Computed values

## ScCu₄As₂ (space group P4₂/mnm)
DFT-PBEsol results
unit-cell volume (Z = 2): 199.3 Å³

## MoPd2NiGe2 (space group P-4m2)
DFT (r2SCAN) results
unit-cell volume (6 atoms): 89.00 Å³

## ZnCd₄Se₅ (space group I-4)
hybrid DFT (HSE06) results
unit cell volume: 554.2 Å³
number of formula units Z: 2

## Ga₃Al₂As₅ (space group R3m)
DFT-PBE results
unit cell volume (hexagonal axes): 709.9 Å³
number of formula units Z: 3

## PbTeO₄ (space group P2₁/c)
DFT (r2SCAN) results
volume of the conventional unit cell: 697.9 Å³
number of formula units Z: 8

## KHF₂ (space group R-3m)
optPBE-vdW results
conventional cell volume (hexagonal axes, Z = 3): 209.3 Å³

## LiCd₂GaTe₄ (space group I-4)
DFT (r2SCAN) results
conventional cell volume: 515.4 Å³
number of atoms in the cell: 16
volume per atom: 32.21 Å³

## Ge₃Si₃N₈ (space group Cc)
PET-OMAD-S (machine-learned potential) results
cell volume V (56 atoms): 641.8 Å³
volume per atom: 11.46 Å³

## Ba3NP (space group Pm-3m)
revTPSS results
unit cell volume (Z = 1): 159.1 Å³

## V₃SnN (space group Pm-3m)
PET-OMAD-S (machine-learned potential) results
unit cell volume: 62.58 Å³
number of formula units Z: 1

## BaNiSO (space group Cmcm)
CHGNet 0.3.0 (machine-learned potential) results
conventional cell volume: 309.9 Å³
number of atoms in the cell: 16

## Ni₅SnSb (space group P4/mmm)
PET-OMat-S (machine-learned potential) results
unit cell volume (7 atoms): 99.55 Å³

## CoCu₃Sn₆ (space group P2₁/c)
PET-OMat-S (machine-learned potential) results
volume of the unit cell (20 atoms): 407.9 Å³
volume per atom: 20.39 Å³

## Mn₃RhAs₄ (space group Pm)
DFT (r2SCAN) results
cell volume V (Z = 1): 125.6 Å³

## Zn2SnTe3Se (space group Cm)
PET-MAD-S 1.6 (machine-learned potential) results
cell volume (14 atoms): 428.6 Å³
volume per atom: 30.61 Å³

## Hg₂GeSe₄ (space group Fmm2)
PET-OMAD-S (machine-learned potential) results
cell volume V: 774.7 Å³
number of atoms in the cell: 28
volume per atom: 27.67 Å³

## InAlI₄ (space group I-4)
r²SCAN+rVV10 results
volume of the unit cell (12 atoms): 492.0 Å³

## LaAgSn (space group P6₃mc)
DFT-PBEsol results
unit cell volume (6 atoms): 153.4 Å³

## MgNiGa5 (space group P4/mmm)
SevenNet-0 (machine-learned potential) results
unit-cell volume: 119.0 Å³
number of formula units Z: 1
volume per atom: 17.01 Å³

## Y₂ZnSnO₆ (space group C2/m)
SevenNet-l3i5+D3(BJ) (machine-learned potential) results
unit-cell volume: 252.2 Å³
number of atoms in the cell: 20

## CuAl2-type Mo₂B
DFT-PBEsol results
unit-cell volume (12 atoms): 143.1 Å³

## ThO₂ (space group Fm-3m)
PBEsol+SOC results
unit-cell volume: 171.8 Å³
number of formula units Z: 4
volume per atom: 14.32 Å³

## Ca3Ag2 (space group P4/mbm)
SevenNet-l3i5 (machine-learned potential) results
cell volume V (10 atoms): 294.7 Å³

## Ca₂BiO₂(AsO₄) (space group Cmc2₁)
r²SCAN+rVV10 results
volume of the unit cell (Z = 4): 577.6 Å³
volume per atom: 14.44 Å³

## ZrTaN₂ (space group P-6m2)
DFT-PBEsol results
cell volume V: 44.10 Å³
number of atoms in the cell: 4

## TiPt₅P (space group P4/mmm)
hybrid DFT (HSE06) results
unit cell volume: 105.2 Å³
number of atoms in the cell: 7

## Cd₅Se₃Te₂ (space group R3m)
hybrid DFT (HSE06) results
unit-cell volume (hexagonal axes, 30 atoms): 943.4 Å³

## LaZn₄Si₃ (space group P4/mmm)
DFT (r2SCAN) results
volume of the unit cell: 143.1 Å³
number of atoms in the cell: 8

## sudovikovite (PtSe₂)
r²SCAN+rVV10 results
volume of the unit cell: 63.78 Å³
number of atoms in the cell: 3
volume per atom: 21.26 Å³

## VMoC₂ (space group R-3m)
DFT (r2SCAN) results
unit cell volume (hexagonal axes, Z = 3): 115.7 Å³

## PbSnAs2 (space group R3m)
DFT-PBE results
unit cell volume (hexagonal axes, 12 atoms): 330.4 Å³

## Cs2Ba2NH3 (space group R-3m)
r²SCAN+rVV10 results
conventional cell volume (hexagonal axes): 627.1 Å³
number of atoms in the cell: 24